Computed values

## BaTiF6 (Cmme)
DFT (r2SCAN) results
conventional cell volume (Z = 4): 442.4 Å³

## PdAuAl2 (P-3m1)
DFT (r2SCAN) results
cell volume (4 atoms): 69.58 Å³

## KFeIrF7 (Imma)
DFT (r2SCAN) results
unit cell volume: 602.4 Å³
number of formula units Z: 4
volume per atom: 15.06 Å³

## SrCaZn4Bi4 (P2/m)
DFT-PBEsol results
volume of the conventional unit cell (10 atoms): 275.5 Å³

## Ta10CoRh (I4/mmm)
vdW-DF2 results
cell volume V (Z = 2): 438.8 Å³
volume per atom: 18.28 Å³

## NaIn3As2Se2 (P-4m2)
SG4 results
volume of the conventional unit cell (8 atoms): 235.4 Å³

## Li2SrCaSb2 (P-3m1)
r2SCAN+rVV10 results
cell volume V: 155.5 Å³
number of atoms in the cell: 6

## RbSeCN (Cm)
r2SCAN+rVV10 results
unit-cell volume (Z = 2): 201.2 Å³
volume per atom: 25.15 Å³

## C4Nb5Mo3 (Cm)
hybrid DFT (HSE06) results
conventional cell volume: 317.9 Å³
number of atoms in the cell: 24

## In2GaAlO4 (P-3m1)
SevenNet-l3i5 (machine-learned potential) results
volume of the conventional unit cell (8 atoms): 102.2 Å³

## wurtzite CdSe (P63mc)
PET-MAD-S 1.6+D3(BJ) (machine-learned potential) results
conventional cell volume (Z = 2): 113.4 Å³
volume per atom: 28.35 Å³

## γ-TiAl
DFT (LDA) results
conventional cell volume: 30.59 Å³
number of atoms in the cell: 2

## K5Sr2Sb3 (I4/mmm)
PET-MAD-S 1.6 (machine-learned potential) results
unit cell volume: 837.1 Å³
number of atoms in the cell: 20

## Ba2NCl (R-3m)
DFT-PBEsol results
unit cell volume (hexagonal axes, 12 atoms): 320.7 Å³
volume per atom: 26.73 Å³

## La3AgZn8 (R3m)
DFT (r2SCAN) results
volume of the unit cell (hexagonal axes): 714.2 Å³
number of atoms in the cell: 36

## La5CuBi3 (P63/mcm)
DFT-PBEsol results
volume of the conventional unit cell (18 atoms): 539.6 Å³
volume per atom: 29.98 Å³